Calculated properties

According to DFT-r2SCAN, tetragonal ZrRh5In4 [P4/mmm, no. 123] has an imaginary part of the interband dielectric function at 0.5 eV of 36, an imaginary part of the interband dielectric function at 0.75 eV of 37, an imaginary part of the interband dielectric function at 1 eV of 30, an imaginary part of the interband dielectric function at 1.25 eV of 23, an imaginary part of the interband dielectric function at 1.5 eV of 18 and an imaginary part of the interband dielectric function at 2 eV of 16.